DFT results

With r2SCAN meta-GGA, we obtain for Sr2FeCuSn4 (space group Amm2) a N(EF) including spin-orbit coupling of 0.41 per eV per atom.